DFT (r2SCAN) predicts that Cu3 Sr1 in R-3m has a total magnetic moment per formula unit of 0.00 μB.

WC predicts that Fe5 Pt2 Ru1 in Cmmm (remark: another spin order may be lower) has a total magnetic moment per formula unit of 12.83 μB.

DFT-PBEsol predicts that Al4 Cd1 Cu1 O8 in F-43m (remark: another spin order may be lower) has a total magnetic moment per formula unit of 1.00 μB.

DFT (r2SCAN) gives Ru2 Ta3 W1 in P4/mmm a total magnetic moment per formula unit of 0.31 μB.

r2SCAN+U predicts that Cs3CuO3 in Pbca has a total magnetic moment per formula unit of 0.00 μB.

DFT (r2SCAN) predicts that K2CoF5 in P4/mmm has a total magnetic moment per formula unit of 0.00 μB.

DFT (r2SCAN) predicts that Au2 Ni1 Pt1 in P-6m2 (remark: another spin order may be lower) has a total magnetic moment per formula unit of 0.81 μB.

r2SCAN+rVV10 gives Cd1 In4 P4 S1 in R3m a total magnetic moment per formula unit of 0.00 μB.

DFT (r2SCAN) gives TiFe3Co2N in P4/mmm a total magnetic moment per formula unit of 12.3 μB.

DFT (r2SCAN) predicts that La2 O2 Se1 in P-3m1 has a total magnetic moment per formula unit of 0.00 μB.

vdW-DF gives Fe1 Mo1 O6 Sr2 in P4/mmm (remark: other calculations of this phase find no net moment) a total magnetic moment per formula unit of 3.34 μB.

DFT (r2SCAN) gives Fe3 V1 in Fm-3m a total magnetic moment per formula unit of 5.45 μB.

r2SCAN+rVV10 gives NbNi3Se5 in P3m1 (remark: the magnetic order is undecided) a total magnetic moment per formula unit of 0.00 μB.

DFT-PBE gives Cd3 Cs2 Se4 in Ibam a total magnetic moment per formula unit of 0.00 μB.

DFT (r2SCAN) predicts that Bi17 Cr1 O36 Y6 in P1 (remark: the magnetic order is undecided) has a total magnetic moment per formula unit of 3.0 μB.

PBEsol+SOC gives L12 CrNi3 in Pm-3m a total magnetic moment per formula unit of 2.16 μB.

DFT-PBE predicts that NaCl-type NdN (remark: 4f moments left out) has a total magnetic moment per formula unit of 0.00 μB.

r2SCAN+rVV10 gives Ir1 S4 Sn1 in Pnma a total magnetic moment per formula unit of 0.00 μB.

DFT (r2SCAN) gives F6 Pb2 Zn1 in Fm-3m a total magnetic moment per formula unit of 0.00 μB.

r2SCAN+U+rVV10 gives Ag1 Br6 Mn1 Tl2 in R-3 a total magnetic moment per formula unit of 4.0 μB.

HSEsol predicts that SrPb7Al16Te32 in I422 has a total magnetic moment per formula unit of 0.00 μB.

DFT (r2SCAN) predicts that CaRh2B2 in Fddd has a total magnetic moment per formula unit of 0.00 μB.

hybrid DFT (HSE06) gives Ni3 Pd1 in C2/m (remark: doubtful: the cells may be in different spin or electronic states, so their differences needn't come from the stated change) a total magnetic moment per formula unit of 3.04 μB.

r2SCAN+U+rVV10 gives Cl9 Cs3 Mo2 in P6_3/mmc a total magnetic moment per formula unit of 0.00 μB.

DFT (r2SCAN) gives Ag2 Al1 Pd2 in I4/mmm a total magnetic moment per formula unit of 0.00 μB.

r2SCAN+rVV10 gives Be2 Ge1 P4 Sn1 in P222_1 a total magnetic moment per formula unit of 0.00 μB.

hybrid DFT (HSE06) predicts that Co1 Cr1 P1 Pt4 in P4/mmm (remark: another spin order may be lower) has a total magnetic moment per formula unit of 5.67 μB.

DFT (r2SCAN) predicts that Fe2 H1 in P-4m2 has a total magnetic moment per formula unit of 5.20 μB.

DFT (r2SCAN) gives KScZrTaN4 in R3m a total magnetic moment per formula unit of 0.00 μB.

DFT (r2SCAN) gives As1 K1 in P2_12_12_1 a total magnetic moment per formula unit of 0.00 μB.

DFT (r2SCAN) predicts that WCoBe in Cmcm has a total magnetic moment per formula unit of 1.78 μB.

hybrid DFT (HSE06) gives Ag2 Fe1 S4 Sn1 in Pmn2_1 (remark: not the ground state) a total magnetic moment per formula unit of 4.0 μB.